[EAM (force field)] intermetallic Au₆Cu₅ (Immm): unit cell volume (Z = 2) = 328.8 Å³
[revTPSS] Pd₃Ge (palladium germanide) (Pm3̄m): conventional cell volume = 57.94 Å³, number of atoms in the cell = 4, volume per atom = 14.48 Å³
[GGA-PBEsol] intermetallic Rh₅Pt (Cmmm): unit-cell volume = 165.0 Å³, number of atoms in the cell = 12, volume per atom = 13.75 Å³
[GGA-PBEsol] SnSi₃ (tin silicide) (P3m1): unit cell volume = 279.0 Å³, number of formula units Z = 3, volume per atom = 23.25 Å³
[CHGNet 0.3.0 (machine-learned potential)] ZrWN2 (R-3m): cell volume V (hexagonal axes) = 136.4 Å³, number of atoms in the cell = 12
[GGA-PBEsol] Li₂AlF₆ (lithium aluminum fluoride) (P3̄m1): volume of the conventional unit cell = 158.7 Å³, number of formula units Z = 1
[SevenNet-0 (machine-learned potential)] TiNbRu2 (Fm-3m): volume of the unit cell (Z = 4) = 247.0 Å³
[GGA-PBE] CsLiZnF₄ (cesium lithium zinc fluoride) (P4/mmm): volume of the conventional unit cell = 120.1 Å³, number of formula units Z = 1
[MACE-MPA-0 (machine-learned potential)] Sn₂CGe (P3m1): unit cell volume (16 atoms) = 355.4 Å³
[r2SCAN+rVV10] K₃ScCl₆ (potassium scandium chloride) (P2₁/c): unit cell volume = 1088 Å³, number of formula units Z = 4, volume per atom = 27.21 Å³
[r2SCAN+rVV10] Cs₂CdZnCl₆ (cesium cadmium zinc chloride) (Fm3̄m): unit cell volume = 1056 Å³, number of formula units Z = 4, volume per atom = 26.39 Å³
[r²SCAN] Sc2V4Si3C3 (C2/c): conventional cell volume (48 atoms) = 591.4 Å³
[N12] SrPbTe2 (P-31m): unit-cell volume = 431.0 Å³, number of formula units Z = 3
[GGA-PBE] intermetallic ZrAl₈ (I4/mmm): unit-cell volume (18 atoms) = 308.7 Å³
[r²SCAN] intermetallic ErZnAl (P6₃/mmc): conventional cell volume (6 atoms) = 119.7 Å³, volume per atom = 19.95 Å³
[GGA-PBEsol] LaFeCoAsN (Cmc2₁): unit cell volume (20 atoms) = 279.6 Å³
[rev-vdW-DF2] GaAlAsSb (R3m): unit-cell volume (hexagonal axes) = 319.5 Å³, number of atoms in the cell = 12, volume per atom = 26.62 Å³
[r²SCAN] RaSrCu3AmO7 (Pmm2): unit cell volume = 173.9 Å³, number of formula units Z = 1
[r2SCAN+rVV10] RbRhTe2 (R-3m): volume of the unit cell (hexagonal axes) = 348.6 Å³, number of formula units Z = 3
[rMS-RPBEl] In₂BiTe (indium bismuth telluride) (R3̄m): cell volume (hexagonal axes, Z = 3) = 364.1 Å³
[GGA-PBEsol] Ge₃Sn (P3m1): volume of the conventional unit cell (4 atoms) = 102.7 Å³, volume per atom = 25.67 Å³
[DFT-LDA] K2NaIrH6 (Fm-3m): volume of the unit cell = 486.6 Å³, number of atoms in the cell = 40, volume per atom = 12.17 Å³
[BEEF-vdW] NbWSe₄ (niobium tungsten selenide) (P2/m): cell volume = 138.0 Å³, number of atoms in the cell = 6
[r²SCAN] KTiO(BO₃) (P3): unit-cell volume = 91.21 Å³, number of formula units Z = 1
[r²SCAN] BaLaIO6 (P312): unit cell volume (Z = 1) = 160.7 Å³
[PET-OMat-S (machine-learned potential)] LiFeC₂O₆ (R3̄) (remark: not the ground state): unit cell volume (hexagonal axes, 30 atoms) = 289.5 Å³
[SevenNet-0 (machine-learned potential)] Pb₃SnSe₄ (lead tin selenide) (P4/mmm): cell volume (8 atoms) = 236.2 Å³, volume per atom = 29.53 Å³
[GFN1-xTB (tight binding)] SnGe (tin germanide) (P3m1): unit cell volume (6 atoms) = 172.8 Å³
[MACE-MPA-0 (machine-learned potential)] Zr₃CN₂ (P6₃22): unit cell volume (Z = 2) = 150.0 Å³
[PET-MAD-S 1.6 (machine-learned potential)] Sn₃Ge₂C₃ (Cmm2): unit-cell volume (16 atoms) = 295.9 Å³
[SevenNet-0 (machine-learned potential)] Pb₃SeTe₂ (I4/mmm): conventional cell volume = 404.4 Å³, number of atoms in the cell = 12
[r²SCAN] Cr₃NiSi₄ (chromium nickel silicide) (R3): unit cell volume (hexagonal axes) = 287.0 Å³, number of atoms in the cell = 24